First-principles data

tantalum monoboride (TaB) (Pnma) by r2SCAN -> volume of the unit cell (Z = 4) 89.94 Å³
rubidium aluminum indium chloride RbAlIn$_{2}$Cl$_{6}$ (R3) by PBEsol -> volume of the conventional unit cell (hexagonal axes, 30 atoms) 892.1 Å³